Computed values

Formula; Symmetry; System; Method; Remark; Result
In2AlNAs2; I-4m2; +1% biaxial strain in the (001) plane; DFT (r2SCAN); -; lowest optical phonon frequency at Γ (imaginary shown as negative) 73.57 cm^-1
C20H8Se2; P21/c; -; HSE06+D3; -; calculated Eg 2.57 eV
α-quartz SiO2; P3221; pair made of substitutional Ga on the Si site and substitutional S on the O site; hybrid DFT (HSE06); -; "total magnetic moment in charge state +2 1 Bohr magnetons; total magnetic moment in charge state +1 0 Bohr magnetons; total magnetic moment in charge state 0 1 Bohr magnetons; total magnetic moment in charge state -1 0 Bohr magnetons"
Nb4RhPt3; C2/m; (20-1) slab, half a plane of Pt termination above Nb, Pt, Nb and Rh; DFT (r2SCAN); -; work function Φ 4.08 eV
Nb2Sn; I4/mmm; -; PET-MAD-S 1.6 (machine-learned potential); -; bulk elastic modulus 147 GPa
PtPdCoNi; Imma; -; EAM (force field); -; elastic Debye temperature θD 303.1 K
TaNiIrAl; F-43m; -; r2SCAN + SOC; -; "Ta orbital magnetic moment (spin quantization axis along a) -0.013 Bohr magnetons; Ni orbital magnetic moment (spin quantization axis along a) 0.051 Bohr magnetons; Ir orbital magnetic moment (spin quantization axis along a) 0.006 Bohr magnetons"
Zr3Se2; I4/mmm; at 4.5 GPa; HSE06+D3(BJ); -; volume per atom 19.2 Å³/atom
C8H6Br2I3S6; Cmcm; -; r2SCAN+rVV10; -; calculated energy gap including spin-orbit interaction 0.00 eV
BaIrZn3; Imma; -; DFT (r2SCAN); -; volume per atom 22.5 Å³/atom
Ba2Se3S; P1; -; r2SCAN + SOC; The undoped crystal's own electrons and holes change the coefficient by 10 μV/K or more up to 10¹⁹ per cm³ at 900 K, and the second set's often at heavier doping and lower temperature too. Those values, of which some even have their sign reversed, hang on the gap, and on giving electrons and holes the same relaxation time. r2SCAN usually makes a gap too narrow. HSE06 gives these bands a gap of 1.67 eV; "600 K thermoelectric power (TEP) without doping -774 μV K⁻¹; 900 K thermoelectric power (TEP) without doping -563 μV K⁻¹"
Hg4ZnSeTe4; R3m; +1% uniaxial deformation along [0001]; DFT (r2SCAN); -; calculated Eg 0.00 eV